Calculated properties

## Ca2Pd2Ge in P4/mbm
r2SCAN results
net spin moment: 0.00 μB per atom